RbCr5Se8 (C2/m)
functional: r²SCAN
T_Curie: 156 K
T_MFA: 283 K
Curie–Weiss θ: 257 K
bandwidth of the spin-wave dispersion: 79 meV

Ba2S3 (Cm)
functional: r2SCAN+rVV10
per-atom electron population of the occupied Ba(5p) states: 6.0
band center ε_5p − E_VBM of occupied Ba states: -12.19 eV
per-atom electron population of the occupied S(3p) states: 5.0
band center ε_3p − E_VBM of occupied S states: -1.89 eV

Na2Cr2O7 (P-1), (1 0 1) face, terminated by O over NaO2
functional: r²SCAN
displacement of surface oxygen atoms away from the middle of the slab: 0.03 Å

La4Bi2AsN2 (C2/m)
functional: r2SCAN+rVV10
shortest La–N distance: 2.25 Å
closest Bi–Bi contact distance: 2.96 Å
shortest La–As distance: 2.99 Å

ordered CoGa0.5Al0.5 (Fm-3m), double counting: fixed, bands: pbesol, kelvin: 600
functional: PBEsol+DMFT at 600 K with a fixed double counting
smaller of the magnetic-ion shares of the valence and conduction band edge states in DMFT, taken as 0 when no gap exists or a wide band sets it: 0.00 %

K2B2S7 (C2/c)
functional: r²SCAN
C46: -0.2 GPa

wurtzite BeTe (P63mc), (11-20) surface
functional: r2SCAN+rVV10
surface energy γ: 0.54 J m-2

Y2MnFeO6 (P21/c)
functional: r2SCAN+U
resultant moment per magnetic site with spin orientations relaxed: 0.00 μ_B

Sb2Te2Se (R3m)
functional: r2SCAN + spin-orbit coupling
remark: The undoped crystal's own electrons and holes change the coefficient by 10 μV/K or more up to 10¹⁸ per cm³ at 300 K, up to 10¹⁹ at 600 K and up to 10²⁰ at 900 K, and the second set's often at heavier doping and lower temperature too. Those values hang on the gap, and on giving electrons and holes the same relaxation time. r2SCAN usually makes a gap too narrow. HSE06 gives these bands a gap of 0.28 eV
relaxation-time-normalized electrical conductivity of the undoped crystal at 600 K: 0.68 ×10¹⁸ per Ω m s
relaxation-time-normalized electrical conductivity of the undoped crystal at 900 K: 2.7 ×10¹⁸ per Ω m s

AgMg2InS4 (I-42m), electrons
functional: r2SCAN + spin-orbit coupling
S (300 K, doping 1e+18 cm⁻³): -313 uV/K
S (300 K, doping 1e+19 cm⁻³): -136 uV/K
S (300 K, doping 1e+20 cm⁻³): -37 uV/K

Sr0.75Ba0.25Cu2Ga (R-3m), random alloy
functional: r²SCAN
energy of mixing: 2.5 meV atom⁻¹
mixing enthalpy interaction parameter: 0.054 eV per shared site
ρ: 5.82 g/cm3
relative volume deviation from Vegard's law: 0.1 %

Mn2(PO4)3 (R-3)
functional: r2SCAN+U
electronic DOS at the Fermi energy: 0.43 per eV per atom

BaZn2Ga6 (P4/mmm)
functional: r²SCAN
unsigned quadrupole coupling constant (QCC) of Zn: 11.0 MHz
highest NQR transition frequency for Zn: 3.30 MHz

Cd2MnI5Cl (Cm), +3% uniaxial deformation along [100]
functional: r2SCAN+rVV10
wavenumber of the lowest-lying optical phonon at the Brillouin zone centre (negative if imaginary): 37.30 1/cm

Ba2Ac2Te5 (Cmce)
functional: r2SCAN+rVV10
energy above hull (E_hull): 0.0 meV atom⁻¹
cohesive energy (E_coh): 4.75 eV/atom
ρ: 6.57 g/cm3
heat of formation with spin-orbit effects included: -2.001 eV/atom

AgZnScF6 (P-31c), evaluated at temperature T = 300 K
functional: r²SCAN
κph: 1.4 W m-1 K-1
phonon thermal conductivity of the isotopically pure crystal: 1.5 W m-1 K-1
lattice contribution to the thermal conductivity with 100 nm grains: 1.3 W m-1 K-1
phonon thermal diffusivity Dph: 0.58 mm²/s
heat capacity at constant volume (Cv): 2.52 MJ/(m³ K)
anharmonic linewidth/frequency (heat-capacity-weighted, %): 6.1

TiSn7O16 (Immm), hydrogen at an interstitial site (H_i)
functional: DD-RSH-CAM
remark: further charges may be stable
(+/0) defect level above the top of the valence band: 3.77 eV
(+/0) defect level below the bottom of the conduction band: 0.81 eV

HgI (I4/mmm), under biaxial strain of -3% in the (001) plane
functional: HSE06+D3
computed minimum direct energy gap: 2.628 eV
strain energy: 4.204 meV atom⁻¹
average in-plane stress (σxx + σyy)/2 (tensile > 0): -0.711 GPa

Rb2Nb6VCl18 (R-3)
functional: r2SCAN+U
highest phonon frequency ω_max: 369 1/cm
mean phonon frequency: 191 1/cm
Debye temperature from the mean phonon frequency: 366 K
widest phononic band gap: 23 1/cm
E_ZPE: 35.5 meV atom⁻¹
heat capacity per unit mass at constant volume and 298 K: 0.437 kJ/(kg K)

Pmn21 Ag3PS4(100) on P42/nmc ZrO2(101), fit 2
functional: r2SCAN+rVV10 with HSE06 band edges
VBM of Ag3PS4 relative to ZrO2: 1.96 eV
CBM of Ag3PS4 relative to ZrO2: -1.44 eV

Sc6MoO12 (R-3)
functional: r²SCAN
electron density-of-states effective mass: 12 m₀
electron effective density of states (Nc) at 300 K: 1.1e+21 cm^-3
energy of the next conduction band above the lowest one: 0.04 eV
hole effective mass mh*: 2.7 m₀
valence-band density-of-states effective mass: 3.4 m₀
Nv at 300 K: 1.5e+20 cm^-3

Hf2ZrFe4Si4 (Immm)
functional: r²SCAN
plasma frequency ωp: 2.32 eV
rms band velocity at the Fermi level: 2.61 ×10⁵ m/s
resistivity–mean free path product (ρλ): 25.8 ×10⁻¹⁶ Ω m²
smallest principal plasma frequency: 1.95 eV
maximum plasma frequency: 2.53 eV
best-axis ρλ: 22.2 ×10⁻¹⁶ Ω m²

Mn2CrVTe6 (R3)
functional: r2SCAN+rVV10
C15: -1.3 GPa

Ba4Au2O7 (P21/c)
functional: r2SCAN+U
average volume per atom: 17.5 Å3/atom